Calculated properties

PBE+U gives Gd₄Zn₃Si₅ (space group P-6m2) (remark: another spin order may be lower) a magnetic moment per formula unit of 28.82 μB.

r²SCAN predicts that Li₅Ni₂N₃ (space group C2/m) has a magnetic moment per formula unit of 0.00 μB.

r²SCAN gives Co₄Pd (space group R-3m) a magnetic moment per formula unit of 7.77 μB.

r2SCAN+U predicts that FeGe₂O₄ (space group P4₁22) has a magnetic moment per formula unit of 4.00 μB.

r²SCAN predicts that LuNiSn (space group Pnma) has a magnetic moment per formula unit of 0.00 μB.

r2SCANh gives Sc₂Ti₂O₇ (space group P-1) a magnetic moment per formula unit of 0.00 μB.

r2SCAN+U gives CrNpF₆ (space group R-3) a magnetic moment per formula unit of 7.00 μB.

LAK predicts that PtRuO₄ (space group I4₁md) has a magnetic moment per formula unit of 0.00 μB.

r2SCAN+U predicts that ZnFeIrO₆ (space group P-31c) has a magnetic moment per formula unit of 0.00 μB.

r2SCAN+rVV10 gives normal spinel MnGa₂O₄ a magnetic moment per formula unit of 0.00 μB.

r²SCAN predicts that CoNi₂Zn (space group Fm-3m) (remark: the magnetic order is undecided) has a magnetic moment per formula unit of 2.58 μB.

r²SCAN gives M-type GdTaO4 (space group C2/c) a magnetic moment per formula unit of 0.00 μB.

r2SCAN+rVV10 predicts that BeSiN₂ (space group Pca2₁) has a magnetic moment per formula unit of 0.00 μB.

r²SCAN predicts that LuPdGa2 (space group Cmcm) has a magnetic moment per formula unit of 0.00 μB.

GGA-PBE predicts that LaAu₂Ga (space group Cmcm) has a magnetic moment per formula unit of 0.00 μB.

r2SCAN+rVV10 gives PbSiO₄ (space group I4₁/amd) a magnetic moment per formula unit of 0.00 μB.

r2SCAN+rVV10 predicts that Cd5TeSe4 (space group P3m1) has a magnetic moment per formula unit of 0.00 μB.

r²SCAN predicts that BeAlWN3 (space group P3m1) has a magnetic moment per formula unit of 0.00 μB.

r²SCAN predicts that La₂ON (space group I4₁/amd) has a magnetic moment per formula unit of 0.00 μB.

HSE gives NbVF₆ (space group I4/mmm) a magnetic moment per formula unit of 0.00 μB.

HSE06+D3(BJ) gives K₂RuOsO₂Cl₈ (space group P-1) (remark: another spin order may be lower) a magnetic moment per formula unit of 2.00 μB.

HSEsol predicts that Mn₂CoZn (space group P4mm) has a magnetic moment per formula unit of 9.90 μB.

r²SCAN gives Fe₅Sn (space group Cmmm) a magnetic moment per formula unit of 13.36 μB.

r²SCAN gives NaSr₂IO₆ (space group P2₁/c) a magnetic moment per formula unit of 0.00 μB.